SrCdOS (P6$_{3}$mc) by r2SCAN meta-GGA => weighted surface energy γ̄ (Wulff shape) 0.71 J m⁻², percentage of total facet area from the dominant form in the equilibrium morphology 61 %, Wulff shape flatness 1, elongation of the crystal's equilibrium form 2.21, degree of sphericity of the equilibrium crystal habit 0.87, energy of formation of a 5 nm nanocrystal -1.778 eV atom⁻¹
HfSiS (P4/nmm), face: (0 0 1) by r2SCAN meta-GGA => weighted surface energy γ̄ (Wulff shape) 0.76 J m⁻², percentage of total facet area from the dominant form in the equilibrium morphology 63 %, Wulff shape flatness 3.67, elongation of the crystal's equilibrium form 1, degree of sphericity of the equilibrium crystal habit 0.71, energy of formation of a 5 nm nanocrystal -1.128 eV atom⁻¹
Ba$_{2}$UO$_{5}$ (Pnma) by r2SCAN meta-GGA => weighted surface energy γ̄ (Wulff shape) 0.71 J m⁻², percentage of total facet area from the dominant form in the equilibrium morphology 24 %, Wulff shape flatness 1.04, elongation of the crystal's equilibrium form 1.15, degree of sphericity of the equilibrium crystal habit 0.92, energy of formation of a 5 nm nanocrystal -3.229 eV atom⁻¹